DFT results

Q: What does DFT (r2SCAN) give for Zn2OSe (space group I-42d)?
A: The m* of holes parallel to the (001) plane is 4.8 m_e and the m*_h,∥c is 0.86 m_e.

Q: What does DFT (r2SCAN) give for PaHg (space group P-6m2)?
A: The mean Bader atomic volume of protactinium is 24.3 Å3 and the mean Bader atomic volume of mercury is 23.8 Å3.

Task: estimate the DFT (r2SCAN) result for Ni2Al3 (space group I4/mmm) (+2.4% uniaxial strain along [100], other dimensions held).
Answer: theoretical energy band gap 0.0 eV

Task: estimate the PET-OMat-S (machine-learned potential) result for kesterite-type Cu2ZnSiTe4.
Answer: lowest zone-center optical phonon frequency (negative if imaginary) 55.04 1/cm

Q: What does DFT (r2SCAN) give for TaRu7 (space group P-6m2)?
A: The temperature coefficient of resistance (TCR) at room temperature is 0.37 % per K, the electrical resistivity at 77 K is 3.1 μΩ·cm, the lowest 8 nm nanowire resistivity among the three axes at room temperature is 23 μΩ·cm, the current-weighted MFP at room temperature is 3.7 nm, the Drude scattering time τ at room temperature is 6.0 fs and the κ_el at room temperature from the Wiedemann–Franz relation is 31 W/(m·K).

Q: What does DFT (r2SCAN) give for Hf3CuAl3Ge2 (space group P-62m)?
A: The cell volume per atom is 17 Å3/atom.

Task: estimate the DFT (r2SCAN) result for Li4Pd3Si (space group R32).
Answer: cell volume per atom 14 Å3/atom

Task: estimate the DFT (r2SCAN) result for Sr2P4O12·6H2O (space group P-1).
Answer: distance to the convex hull 25 meV atom⁻¹, cohesive energy 4.57 eV atom⁻¹ and calculated density 2.64 g/cm^3

Task: estimate the r2SCAN+rVV10 result for SiB3 (110) on top of Ge (110).
Answer: W_sep 2.39 J/m², shortest interfacial contact distance 2.06 Å and interfacial dipole shift -0.60 eV

Q: What does DFT (r2SCAN) give for TiGe2O6 (space group C2/c)?
A: The distance to the convex hull is 51 meV atom⁻¹, the cohesive energy is 5.55 eV atom⁻¹ and the calculated density is 4.15 g/cm^3.

Q: What does r2SCAN+rVV10 give for ordered MoTe0.5Se1.5 (space group P3m1) (300 K)?
A: The median mean free path Λ of thermal energy carriers is 110 nm, the median v_g (heat carriers) is 2.6 km s⁻¹ and the median heat-carrier lifetime is 33 ps.

Task: estimate the HSE06 with spin–orbit coupling result for free holes in Sr2ZnS3 (space group Pnma).
Answer: (S²σ/τ)_max at room temperature 8.5 ×10¹⁰ W/(m K² s), (S²σ/τ)_max at T = 600 K 14 ×10¹⁰ W/(m K² s) and (S²σ/τ)_max at T = 900 K 19 ×10¹⁰ W/(m K² s)

Task: estimate the DFT (r2SCAN) result for MgPt3O6 (space group Cmmm).
Answer: effective longitudinal optical phonon frequency 41 meV

Q: What does r2SCAN+D3(BJ) give for MgNb2O6 (space group Pbcn)?
A: The average high-frequency dielectric constant is 4.557 and the static refractive index n(0) averaged over directions is 2.135.

Task: estimate the r2SCAN with HSE06 band edges result for C on O's site in beta-AgVO3 (space group Cm) (site 2a at 0.43 0 0.85).
Answer: unpaired electron count at charge +4 0.00, unpaired electron count at charge +3 1, unpaired electron count at charge +2 0.00, unpaired electron count at charge +1 1, unpaired electron count at charge 0 0.00 and unpaired electron count at charge -1 1

Q: What does r2SCAN+rVV10 give for Ag2MnGeTe4 (space group I-42m)?
A: The B/G is 3.52, the longitudinal wave velocity is 3.32 km s⁻¹, the S-wave velocity V_S is 1.51 km s⁻¹, the average sound speed v_avg is 1.70 km s⁻¹, the characteristic Debye temperature Θ is 162 K and the minimum lattice thermal conductivity is 0.36 W/(m·K).

Q: What does r2SCAN+rVV10 give for Sr3P2S8 (space group R-3c)?
A: The first-order pressure coefficient of the electronic gap is -41.9 meV/GPa, the theoretical band-gap deformation potential dE_g/d ln V is 1.32 eV, the theoretical derivative of the smallest direct gap with respect to ln V is 1.26 eV and the bulk modulus under hydrostatic loading is 31.4 GPa.

Q: What does hybrid DFT (HSE06) give for BaRhAsO6 (space group P312)?
A: The theoretical energy band gap is 1.7 eV.

Task: estimate the r2SCAN+rVV10 result for TlTcH2Br8 (space group C2/m).
Answer: magnetization M 0.0 μ_B/atom

Task: estimate the SevenNet-l3i5 (machine-learned potential) result for Cu2CdGeSe4 (space group P1).
Answer: cell volume per atom 24 Å3/atom

Q: What does hybrid DFT (HSE06) give for Li on Zn's site in ZnWO4 (space group P2/c)?
A: The (0/+1) level relative to the valence band maximum is 0.13 eV, the (0/+1) level's depth below the conduction band minimum is 4.25 eV, the (-1/0) level relative to the valence band maximum is 0.67 eV and the (-1/0) level's depth below the conduction band minimum is 3.72 eV.

Task: estimate the DFT (r2SCAN) result for YPt2Ge (space group Pnma).
Answer: absorption cross section per unit volume of a small sphere in water from 400 to 700 nm 14 μm²/μm³ and absorption cross section per unit volume of a small sphere in water from 700 to 1350 nm 4.5 μm²/μm³

Task: estimate the DFT (r2SCAN) result for Ba7Sn3N2 (space group Cmmm).
Answer: V_zz(N) 0.86 ×10²¹ V/m², EFG asymmetry (N) 0.01, magnitude of C_Q(N) 0.426 MHz and highest nuclear quadrupole resonance frequency of nitrogen 0.321 MHz

Task: estimate the r2SCAN+rVV10 result for the 119Sn Mössbauer effect in CsSn2Br5 (space group I4/mcm).
Answer: δ(Sn) relative to CaSnO3 or SnO2 3.94 mm/s, Sn quadrupole splitting -1.18 mm/s, V_zz(Sn) 13.3 ×10²¹ V/m² and EFG asymmetry (Sn) 0.66